compound & symmetry & system & theory & remark & result \\
\hline
Si$_{14}$CP$_{12}$H$_4$ & Cm & - & r2SCAN & - & static dielectric constant κ 8 \\
Ta$_2$Tc$_5$Ge$_2$ & I4/mmm & - & r2SCAN & - & D$_{calc}$ 12.38 g/cm3; cohesion energy 6.42 eV/atom; density of states at the Fermi level 0.23 per eV per atom \\
ZrNi$_5$Zn$_7$ & Imm2 & - & r2SCAN & - & intraband plasma frequency 3.48 eV; rms Fermi velocity ⟨v_F²⟩^(1/2) 3.32 ×10⁵ m/s; λ × ρ$_0$ 14.7 ×10⁻¹⁶ Ω m²; ħω_p,min 2.69 eV; largest intraband plasma frequency 4.33 eV; resistivity × MFP along the best axis 10.5 ×10⁻¹⁶ Ω m² \\
Ba$_2$Y$_2$Mn$_4$O$_{11}$ & Cmmm & - & r2SCAN+U & - & hole mass along the a-axis 0.31 m0; hole effective mass along [001] 2.4 m0 \\
PdPt$_2$Cu & P4/mmm & - & r2SCAN & - & ε$_2$^inter(3 eV) 11; ε$_2$^inter(5 eV) 4.5 \\
Co$_4$NiAl$_3$ & P4mm & - & MS1 & - & density of states N(E) averaged over approximately E$_F$ ± 0.2 eV 0.440 states/eV per atom; spin polarisation near the Fermi level -19.10 %; max. atomic spin moment m$_s$ 1.990 Bohr magnetons \\
Sr6TeSe3S2 & C2/m & - & r2SCAN+rVV10 & - & bulk modulus 46 GPa \\
IrPd & Pmmn & - & r2SCAN & - & ρλ along the worst axis 8.20 ×10⁻¹⁶ Ω m² \\
Ti$_3$Sn$_2$S$_5$Se$_5$ & P3m1 & at 6 gigapascals & r2SCAN+D3(BJ) & - & lowest optical phonon frequency at Γ (imaginary shown as negative) 24.94 1/cm \\
Mg$_3$MoN$_4$(401) & C2/m & - & r2SCAN & perhaps lowered by a distortion & specific surface energy 1.1 J/m2 \\
Sr$_3$Ga$_3$SbSi$_2$O$_{14}$ & P321 & F-on-O substitution, 2d site at (1/3, 2/3, 0.78), at the chemical potential limit minimizing the defect formation energy & r2SCAN with HSE06 band edges & - & E$_f$(q = +1, E$_F$ = E$_{VBM}$) -2.51 eV; E$_f$(q = -1, E$_F$ = E$_{VBM}$) 7.26 eV \\
V$_5$Ni & P6$_3$/mmc & - & MACE-MPA-0 (machine-learned potential) & - & volume 13 Å³/atom \\